Calculated properties

HSE06+D3(BJ) gives Pt1 S3 Te1 Zr1 (space group #156) a unit cell volume (6 atoms) of 128.0 Å³.
r²SCAN gives Al2 Pt1 (space group #139) a unit cell volume (6 atoms) of 89.91 Å³.
WC predicts that H2 Sr1 (space group #225) has a unit cell volume (Z = 4) of 192.0 Å³.
PBEsol+D3(BJ) gives Ca3 Se1 Te2 (space group #187) a unit cell volume (6 atoms) of 169.1 Å³ and a volume per atom of 28.18 Å³.
vdW-DF-cx predicts that Al1 Ca1 Pt1 (space group #189) has a unit cell volume of 175.0 Å³ and a number of atoms in the cell of 9.
GGA-PBEsol predicts that Al1 Ga1 Ni2 (space group #225) has a unit cell volume of 188.2 Å³ and a number of formula units Z of 4.
GGA-PBEsol gives Mo1 Zr5 (space group #65) a unit cell volume (Z = 2) of 251.2 Å³ and a volume per atom of 20.93 Å³.
rev-vdW-DF2 predicts that GeSnO2 (space group P4mm) has a unit cell volume of 64.04 Å³ and a number of atoms in the cell of 4.